Calculated properties

| crystal | space group | functional | result |
|---|---|---|---|
| LiTl₃Te₂Se₆ | C2/m, monoclinic | r2SCAN+rVV10 | electron effective mass for density of states calculations 0.21 m_0; CB effective density of states at room temperature 2.3e+18 per cm³; energy distance from the lowest conduction band to the next 0.50 eV; effective mass of holes 0.21 m_0; m_h* (DOS) 0.27 m_0; 300 K effective density of valence-band states N_V 3.5e+18 per cm³ |
| Ba₂PrSbO₆ | R3̄, rhombohedral | r²SCAN | electron effective mass for density of states calculations 1.2 m_0; CB effective density of states at room temperature 3.1e+19 per cm³; energy distance from the lowest conduction band to the next 0.60 eV; effective mass of holes 3.9 m_0; m_h* (DOS) 11 m_0; 300 K effective density of valence-band states N_V 9.2e+20 per cm³ |
| Ca₃GeSe₄ | Pmm2, orthorhombic | r2SCAN+rVV10 | electron effective mass for density of states calculations 0.87 m_0; CB effective density of states at room temperature 2.1e+19 per cm³; energy distance from the lowest conduction band to the next 1.05 eV; effective mass of holes 0.55 m_0; m_h* (DOS) 1.5 m_0; 300 K effective density of valence-band states N_V 4.8e+19 per cm³ |
| Ba(ClO₄)₂·3H₂O | P6₃/m, hexagonal | r²SCAN | electron effective mass for density of states calculations 0.55 m_0; CB effective density of states at room temperature 1e+19 per cm³; energy distance from the lowest conduction band to the next 0.91 eV; effective mass of holes 8.7 m_0; m_h* (DOS) 13 m_0; 300 K effective density of valence-band states N_V 1.2e+21 per cm³ |
| Sr₃GaN₃ | P6₃/m, hexagonal | r²SCAN | electron effective mass for density of states calculations 0.25 m_0; CB effective density of states at room temperature 3.1e+18 per cm³; energy distance from the lowest conduction band to the next 1.35 eV; effective mass of holes 1.9 m_0; m_h* (DOS) 5.4 m_0; 300 K effective density of valence-band states N_V 3.1e+20 per cm³ |
| ZnVP₂O₇ | P1̄, triclinic | r2SCAN+U | electron effective mass for density of states calculations 0.56 m_0; CB effective density of states at room temperature 1.1e+19 per cm³; energy separation to the next conduction band of the same spin 1.63 eV; m_h* (DOS) 34 m_0; 300 K effective density of valence-band states N_V 4.9e+21 per cm³; separation of the two highest valence bands in the VBM spin channel 0.03 eV |
| BaMn₂(PO₄)₂ | C2, monoclinic | r2SCAN+U | electron effective mass for density of states calculations 0.48 m_0; CB effective density of states at room temperature 8.4e+18 per cm³; energy separation to the next conduction band of the same spin 0.02 eV; energy distance to the bottom of the conduction band of opposite spin 0.02 eV; effective mass of holes 9.7 m_0; m_h* (DOS) 4.4 m_0 |
| MgNiF₄ | Cmmm, orthorhombic | r2SCAN+U | electron effective mass for density of states calculations 25 m_0; CB effective density of states at room temperature 3.2e+21 per cm³; energy separation to the next conduction band of the same spin 0.05 eV; effective mass of holes 10 m_0; m_h* (DOS) 9.9 m_0; 300 K effective density of valence-band states N_V 7.9e+20 per cm³ |
| CsK₂PuCl₆ | R3, rhombohedral | r2SCAN+rVV10 | electron effective mass for density of states calculations 22 m_0; CB effective density of states at room temperature 2.6e+21 per cm³; energy separation to the next conduction band of the same spin 0.02 eV; energy distance to the bottom of the conduction band of opposite spin 1.65 eV; m_h* (DOS) 22 m_0; 300 K effective density of valence-band states N_V 2.6e+21 per cm³ |
| C₂H₉Cl₂NNiO₄ | P2₁, monoclinic | r2SCAN+U+rVV10 | electron effective mass for density of states calculations 9.4 m_0; CB effective density of states at room temperature 7.2e+20 per cm³; energy separation to the next conduction band of the same spin 0.00 eV; energy distance to the bottom of the conduction band of opposite spin 1.36 eV; effective mass of holes 4.9 m_0; m_h* (DOS) 5.1 m_0 |
| Li₂BrCl | P4̄m2, tetragonal | r²SCAN | electron effective mass for density of states calculations 0.49 m_0; CB effective density of states at room temperature 8.5e+18 per cm³; energy distance from the lowest conduction band to the next 0.64 eV; effective mass of holes 1.9 m_0; m_h* (DOS) 12 m_0; 300 K effective density of valence-band states N_V 1.1e+21 per cm³ |
| CsRbSeF₆ | P3m1, trigonal | r²SCAN | electron effective mass for density of states calculations 2.5 m_0; CB effective density of states at room temperature 9.8e+19 per cm³; energy distance from the lowest conduction band to the next 0.56 eV; effective mass of holes 6.8 m_0; m_h* (DOS) 17 m_0; 300 K effective density of valence-band states N_V 1.7e+21 per cm³ |
| Cs₂ZrBr₂F₄ | I4/mmm, tetragonal | r2SCAN+rVV10 | electron effective mass for density of states calculations 25 m_0; CB effective density of states at room temperature 3.2e+21 per cm³; energy distance from the lowest conduction band to the next 0.00 eV; effective mass of holes 1.1 m_0; m_h* (DOS) 4.8 m_0; 300 K effective density of valence-band states N_V 2.7e+20 per cm³ |
| Ba₂ZrWO₆ | I4/mmm, tetragonal | r2SCAN+U | electron effective mass for density of states calculations 1.4 m_0; CB effective density of states at room temperature 4.2e+19 per cm³; energy separation to the next conduction band of the same spin 0.62 eV; effective mass of holes 3.8 m_0; m_h* (DOS) 6.6 m_0; 300 K effective density of valence-band states N_V 4.3e+20 per cm³ |
| Ag₇TaS₆ | Cm, monoclinic | r²SCAN | electron effective mass for density of states calculations 0.30 m_0; CB effective density of states at room temperature 4.2e+18 per cm³; energy distance from the lowest conduction band to the next 0.65 eV; effective mass of holes 1.0 m_0; m_h* (DOS) 2.7 m_0; 300 K effective density of valence-band states N_V 1.1e+20 per cm³ |
| Na₂CdOTe | P4/mmm, tetragonal | r²SCAN | electron effective mass for density of states calculations 0.18 m_0; CB effective density of states at room temperature 1.9e+18 per cm³; effective mass of holes 1.0 m_0; m_h* (DOS) 4.3 m_0; 300 K effective density of valence-band states N_V 2.2e+20 per cm³; splitting of the top two valence bands 0.09 eV |
| perovskite RbCuF₃ | I4/mcm, tetragonal | r²SCAN | electron effective mass for density of states calculations 6.0 m_0; CB effective density of states at room temperature 3.7e+20 per cm³; energy separation to the next conduction band of the same spin 0.04 eV; effective mass of holes 5.7 m_0; m_h* (DOS) 12 m_0; 300 K effective density of valence-band states N_V 1e+21 per cm³ |
| RaHCl | P4/nmm, tetragonal | r2SCAN+rVV10 | electron effective mass for density of states calculations 0.53 m_0; CB effective density of states at room temperature 9.6e+18 per cm³; energy distance from the lowest conduction band to the next 0.59 eV; effective mass of holes 1.9 m_0; m_h* (DOS) 7.1 m_0; 300 K effective density of valence-band states N_V 4.7e+20 per cm³ |
| Cs₂LiScBr₆ | R3̄m, rhombohedral | r2SCAN+rVV10 | electron effective mass for density of states calculations 4.7 m_0; CB effective density of states at room temperature 2.6e+20 per cm³; energy distance from the lowest conduction band to the next 0.00 eV; effective mass of holes 2.4 m_0; m_h* (DOS) 2.1 m_0; 300 K effective density of valence-band states N_V 7.5e+19 per cm³ |
| PtSnO₄ | I4₁md, tetragonal | r²SCAN | electron effective mass for density of states calculations 0.79 m_0; CB effective density of states at room temperature 1.8e+19 per cm³; energy distance from the lowest conduction band to the next 0.00 eV; effective mass of holes 2.8 m_0; m_h* (DOS) 4.3 m_0; 300 K effective density of valence-band states N_V 2.3e+20 per cm³ |
| MgCN₂ | I4̄2d, tetragonal | r²SCAN | electron effective mass for density of states calculations 0.72 m_0; CB effective density of states at room temperature 1.5e+19 per cm³; energy distance from the lowest conduction band to the next 1.25 eV; effective mass of holes 4.0 m_0; m_h* (DOS) 11 m_0; 300 K effective density of valence-band states N_V 9.3e+20 per cm³ |
| Na₂MgSnSe₄ | C2, monoclinic | r2SCAN+rVV10 | electron effective mass for density of states calculations 0.44 m_0; CB effective density of states at room temperature 7.3e+18 per cm³; energy distance from the lowest conduction band to the next 1.85 eV; effective mass of holes 1.0 m_0; m_h* (DOS) 1.2 m_0; 300 K effective density of valence-band states N_V 3.1e+19 per cm³ |
| KTlSe | P2₁/m, monoclinic | r2SCAN+rVV10 | electron effective mass for density of states calculations 0.81 m_0; CB effective density of states at room temperature 1.8e+19 per cm³; energy distance from the lowest conduction band to the next 0.83 eV; effective mass of holes 1.1 m_0; m_h* (DOS) 3.2 m_0; 300 K effective density of valence-band states N_V 1.4e+20 per cm³ |
| PbZrO₃ | R3̄, rhombohedral | r2SCAN+rVV10 | electron effective mass for density of states calculations 4.1 m_0; CB effective density of states at room temperature 2.1e+20 per cm³; energy distance from the lowest conduction band to the next 0.35 eV; effective mass of holes 0.99 m_0; m_h* (DOS) 1.0 m_0; 300 K effective density of valence-band states N_V 2.6e+19 per cm³ |
| Ag₂HgSiSe₂S₂ | Fmm2, orthorhombic | r²SCAN | electron effective mass for density of states calculations 0.14 m_0; CB effective density of states at room temperature 1.4e+18 per cm³; energy distance from the lowest conduction band to the next 2.21 eV; effective mass of holes 0.84 m_0; m_h* (DOS) 1.4 m_0; 300 K effective density of valence-band states N_V 4e+19 per cm³ |
| TlZrPS₅ | P1̄, triclinic | r2SCAN+rVV10 | electron effective mass for density of states calculations 2.7 m_0; CB effective density of states at room temperature 1.1e+20 per cm³; energy distance from the lowest conduction band to the next 0.25 eV; effective mass of holes 1.9 m_0; m_h* (DOS) 3.5 m_0; 300 K effective density of valence-band states N_V 1.6e+20 per cm³ |
| NASICON-type AgSn₂(PO₄)₃ | - | r²SCAN | electron effective mass for density of states calculations 0.42 m_0; CB effective density of states at room temperature 6.8e+18 per cm³; energy distance from the lowest conduction band to the next 0.95 eV; effective mass of holes 5.9 m_0; m_h* (DOS) 10 m_0; 300 K effective density of valence-band states N_V 8.4e+20 per cm³ |
| K4Dy3PuS8 | R-3m | r2SCAN+rVV10 | electron effective mass for density of states calculations 9.4 m_0; CB effective density of states at room temperature 7.2e+20 per cm³; energy separation to the next conduction band of the same spin 0.03 eV; energy distance to the bottom of the conduction band of opposite spin 0.40 eV; m_h* (DOS) 13 m_0; 300 K effective density of valence-band states N_V 1.2e+21 per cm³ |
| NaTaSeS | P6₃mc, hexagonal | r²SCAN | electron effective mass for density of states calculations 1.9 m_0; CB effective density of states at room temperature 6.4e+19 per cm³; energy distance from the lowest conduction band to the next 0.69 eV; effective mass of holes 0.66 m_0; m_h* (DOS) 0.68 m_0; 300 K effective density of valence-band states N_V 1.4e+19 per cm³ |
| CsTc(O2)2NCl | P212121 | r²SCAN | electron effective mass for density of states calculations 15 m_0; CB effective density of states at room temperature 1.5e+21 per cm³; energy distance from the lowest conduction band to the next 0.00 eV; effective mass of holes 38 m_0; m_h* (DOS) 22 m_0; 300 K effective density of valence-band states N_V 2.6e+21 per cm³ |
| Rb₂TlMn₂F₇ | I4/mmm, tetragonal | r2SCAN+U | electron effective mass for density of states calculations 2.7 m_0; CB effective density of states at room temperature 1.1e+20 per cm³; energy separation to the next conduction band of the same spin 0.00 eV; effective mass of holes 42 m_0; m_h* (DOS) 29 m_0; 300 K effective density of valence-band states N_V 3.9e+21 per cm³ |
| Na2WO2F4 | Pbcn | r²SCAN | electron effective mass for density of states calculations 16 m_0; CB effective density of states at room temperature 1.6e+21 per cm³; energy distance from the lowest conduction band to the next 0.00 eV; effective mass of holes 20 m_0; m_h* (DOS) 14 m_0; 300 K effective density of valence-band states N_V 1.4e+21 per cm³ |